Crystal; Space group; Functional; Result
BaYAu2; P4/mmm; HSE12s+SOC; cell volume V (4 atoms) 108.4 Å³
K2GeSi; P23; r²SCAN; "volume of the conventional unit cell 2042 Å³; number of formula units Z 16"
FePBr8; F-43m; PBE; volume of the conventional unit cell (Z = 4) 1786 Å³
WSn2Se6; C2/m; optB88-vdW; "unit cell volume 467.5 Å³; number of formula units Z 2; volume per atom 25.97 Å³"
Fe2PtAgNi4; P4/mmm; MACE-MPA-0 (machine-learned potential); "unit cell volume 101.7 Å³; number of formula units Z 1"
Li6Pd5As; P-62m; r²SCAN; unit-cell volume (12 atoms) 167.2 Å³
NbI3Br2; P63/mmc; optB86b-vdW; "unit-cell volume (Z = 2) 512.6 Å³; volume per atom 42.72 Å³"
Sr2RuS4; I4/mmm; MACE-MPA-0 (machine-learned potential); "volume of the conventional unit cell 331.5 Å³; number of formula units Z 2; volume per atom 23.68 Å³"
Pt3AgCu4; Pmm2; HSE06; "unit-cell volume 111.9 Å³; number of atoms in the cell 8"
CsTa(PO4)2; P-3; r²SCAN; unit-cell volume (Z = 1) 201.2 Å³
Ti2WZn; Fm-3m; r²SCAN; "volume of the unit cell 248.7 Å³; number of formula units Z 4"
Rb7Er6IrS14; R-3; r²SCAN; "conventional cell volume (hexagonal axes) 2172 Å³; number of atoms in the cell 84"
Mg4CdS5; C2/m; r2SCAN+rVV10; "unit cell volume 359.2 Å³; number of formula units Z 2"
LaWN3; C2/c; LDA; "unit cell volume 630.4 Å³; number of formula units Z 8; volume per atom 15.76 Å³"
ScMoGe; P-62m; r²SCAN; "volume of the unit cell 157.4 Å³; number of formula units Z 3"
SnGe; P2; PBE; unit cell volume (8 atoms) 190.1 Å³